Simulation summary

C54 Si$_2$Ti (Fddd), -0.8% equibiaxial strain in (100) by r2SCAN => electron-phonon coupling constant λ 0.287, mean free path of electrons at 300 K 12.89 nm